First-principles data

[PET-OMat-S+D3(BJ) (machine-learned potential)] orthorhombic diindium pentatelluride (Cmc21, no. 36): conventional cell volume = 939.4 Å³, number of formula units Z = 4
[PET-OMat-S (machine-learned potential)] monoclinic Sr2Zn2InGa5 (C2, no. 5): cell volume (20 atoms) = 446.4 Å³
[LDA] CsTlO2 (R-3m): unit cell volume (hexagonal axes, Z = 3) = 207.3 Å³
[PET-OMat-S (machine-learned potential)] monoclinic In4SeS3 (Pm, no. 6) (remark: doubtful: it relaxed to a cell whose proportions differ from the given one's by over 8%): volume of the conventional unit cell (8 atoms) = 217.9 Å³
[PET-OMAD-S (machine-learned potential)] cubic CuAgZn2 (Fm-3m, no. 225): conventional cell volume (Z = 4) = 220.5 Å³
[PBE] cubic AlGa3P4 (P-43m, no. 215): volume of the unit cell (8 atoms) = 167.1 Å³
[r2SCAN] monoclinic Sc3Te (P21/m, no. 11): volume of the conventional unit cell (8 atoms) = 194.9 Å³
[r2SCAN] hexagonal Na3Sr3GaAs4 (P63mc, no. 186): volume of the unit cell = 603.5 Å³, number of formula units Z = 2
[r²SCAN+rVV10] triclinic C15H11NO4 (P-1, no. 2): unit-cell volume (Z = 2) = 564.8 Å³
[PBE+U] orthorhombic BaMn2Ge2O7 (Cmcm, no. 63): unit cell volume = 795.8 Å³, number of atoms in the cell = 48
[r2SCAN] tetragonal HfTa4Nb5 (P4/mmm, no. 123): unit cell volume = 184.5 Å³, number of atoms in the cell = 10
[PBEsol] cubic TaNb3Mn8Sn4 (Pm-3m, no. 221): volume of the unit cell (16 atoms) = 227.4 Å³, volume per atom = 14.21 Å³
[r2SCAN] tetragonal Zr3Mn2Pd (P4/mmm, no. 123): cell volume (6 atoms) = 101.2 Å³
[r2SCAN] rhombohedral Sc3Au2Zn7 (R-3m, no. 166): conventional cell volume (hexagonal axes, 36 atoms) = 602.6 Å³
[PBEsol] rhombohedral TiHf2NbC4 (R3m, no. 160): cell volume V (hexagonal axes) = 272.1 Å³, number of atoms in the cell = 24
[PBEsol] monoclinic K3Sc3Se2STe3 (Cm, no. 8): cell volume V (24 atoms) = 662.1 Å³
[PBE0-1/3] tetragonal K2FeGeTe4 (I-42m, no. 121): cell volume V (Z = 2) = 528.6 Å³
[optB88-vdW] rhombohedral AgCu2Al (R-3m, no. 166): volume of the conventional unit cell (hexagonal axes, Z = 6) = 339.9 Å³, volume per atom = 14.16 Å³
[r2SCAN] orthorhombic Zn4S3Se (Pmm2, no. 25): volume of the conventional unit cell = 162.5 Å³, number of formula units Z = 1, volume per atom = 20.32 Å³
[r2SCAN] tetragonal tungsten phosphide (I41md, no. 109): volume of the conventional unit cell = 116.2 Å³, number of formula units Z = 4
[MACE-MPA-0 (machine-learned potential)] tetragonal ScNb4Fe5 (P4/mmm, no. 123): unit cell volume = 146.3 Å³, number of formula units Z = 1
[PBE0] CuB2O4 (I-42d): cell volume = 740.9 Å³, number of formula units Z = 12
[PBE] epsilon-FeSi-type nickel monosilicide: unit cell volume (Z = 4) = 92.22 Å³
[PBE] ZrTiAs (I4/mmm): cell volume (12 atoms) = 213.7 Å³
[PBEsol] In4PN2Sb (Pm): unit-cell volume (8 atoms) = 170.7 Å³
[PBEsol] rhombohedral NbV2MoO6 (R3, no. 146) (remark: doubtful): unit cell volume (hexagonal axes) = 308.8 Å³, number of formula units Z = 3, volume per atom = 10.29 Å³
[PBE] cubic SrBaRu2O6 (Fm-3m, no. 225): volume of the conventional unit cell = 514.3 Å³, number of atoms in the cell = 40
[r2SCAN] tetragonal Rb3BaHTe2 (I4mm, no. 107): unit cell volume (Z = 2) = 531.4 Å³, volume per atom = 37.96 Å³
[HSE06] tetragonal SrBe2N2 (I4/mcm, no. 140): unit-cell volume (20 atoms) = 235.6 Å³, volume per atom = 11.78 Å³
[MACE-MPA-0 (machine-learned potential)] monoclinic SnPbGeSiO8 (P2, no. 3): volume of the conventional unit cell (12 atoms) = 130.7 Å³, volume per atom = 10.89 Å³
[HSE06] MgCoPb (P4/nmm): cell volume V (Z = 2) = 112.3 Å³, volume per atom = 18.72 Å³
[HSE12s+SOC] hexagonal molybdenum monoarsenide (P63/mmc, no. 194): volume of the unit cell = 62.78 Å³, number of atoms in the cell = 4